1. K2Ag4S3 (C2/m), F on S's site, site 4i at 0.35 0 0.46: HSE06 (remark: further charges may be stable) (-/+) CTL above the VBM 0.81 eV, (-/+) CTL below the CBM 0.06 eV